Computed values

HfNbSi2C4 (space group Pm), periodic 2/2 multilayer by HSE06 hybrid DFT (remark: doubtful: it includes the strain energy of another functional's geometry) => formation energy -0.07 eV/atom
Sc3Zn4Si2 (space group P-62m) by vdW-DF-cx => formation energy -0.61 eV/atom
Zr2OSe3 (space group P21/m) by r2SCAN+rVV10 => formation energy -2.10 eV/atom
Y5Rh2Zn (space group I4/mcm) by r2SCAN meta-GGA => formation energy -0.57 eV/atom
Sr2TeI2 (space group R-3m) by SCAN+rVV10 => formation energy -2.07 eV/atom
AgRu2(P2O7)2 (space group P-1) by r2SCAN meta-GGA => formation energy -1.85 eV/atom
Co8Al16O (space group R-3m), non-spin-polarized by r2SCAN meta-GGA => formation energy -0.47 eV/atom
VSn2 (space group Fddd) by BLYP (remark: doubtful: it includes the strain energy of another functional's geometry) => formation energy 0.21 eV/atom
V2W7 (space group P-3m1) by RPA@r2SCAN => formation energy -0.07 eV/atom
GaHfN2 (space group P3m1) by r2SCAN meta-GGA => formation energy -1.25 eV/atom
CuGaAl2O5 (space group Pmmm) by r2SCAN meta-GGA => formation energy -2.36 eV/atom
La2CoAl8 (space group P4/mmm) by r2SCAN meta-GGA => formation energy -0.32 eV/atom
La2ScZn3Ga4 (space group P-4m2) by r2SCAN meta-GGA => formation energy -0.58 eV/atom
ordered PbSnTe0.5S0.5Se (space group Cm), periodic 1/1 multilayer by r2SCAN+rVV10 => formation energy -0.51 eV/atom
LaPd5Ag2 (space group I4/mmm) by HSE06 hybrid DFT (remark: doubtful: it includes the strain energy of another functional's geometry) => formation energy -0.57 eV/atom
W2SiO6 (space group Pnma) by r2SCAN+U => formation energy -2.25 eV/atom
tetragonal gamma-LiAlO2 by r2SCAN meta-GGA => formation energy -2.96 eV/atom [measured: formation enthalpy -1188.7 kJ/mol (γ, 298.15 K, solution calorimetry)]
PbVO3 (space group P4mm) by r2SCAN+U => formation energy -2.06 eV/atom
Y2N (space group P-3m1) by r2SCAN+rVV10 => formation energy -1.29 eV/atom
KCuHfSe2S (space group Cmcm) by r2SCAN meta-GGA => formation energy -1.36 eV/atom
La4GePSe2 (space group P2/m) by r2SCAN+rVV10 => formation energy -1.91 eV/atom
Ta2O5 (space group Pbam) by r2SCAN meta-GGA => formation energy -2.98 eV/atom [measured: Ta2O5 (phase not stated): formation enthalpy -2047 kJ/mol, or -3.0308 eV/atom (298 K)]
Fe3Pt2Ni3 (space group R3m) by PET-OMat-S (machine-learned potential) => formation energy -0.02 eV/atom
PdCu3 (space group P63/mmc) by r2SCAN+rVV10 => formation energy -0.09 eV/atom
TiNi2Si3 (space group R3m) by RPA@r2SCAN => formation energy -0.41 eV/atom
BaPd2O4 (space group I41/a) by r2SCAN meta-GGA => formation energy -1.28 eV/atom
TlGa15S16 (space group P3m1) by HSE06+D3 => formation energy -0.72 eV/atom
KTa(BO3)2 (space group R-3) by r2SCAN meta-GGA => formation energy -2.77 eV/atom
RbKSn2As2 (space group P3m1) by r2SCAN+rVV10 => formation energy -0.50 eV/atom
In4Bi (space group C2/m) by r2SCAN+rVV10 => formation energy 0.03 eV/atom
Co3Pt2Fe3 (space group R-3m) by DFT (PBEsol) => formation energy 0.04 eV/atom
TiAu2 (space group I4/mmm) by vdW-DF-cx => formation energy -0.45 eV/atom